1. cubic PtP2(100)/tetragonal Ba2SnO4(001) interface: r2SCAN+rVV10 work of separation W_sep 0.831 J/m2, shortest interfacial contact distance 1.62 Å, interfacial dipole 4.42 eV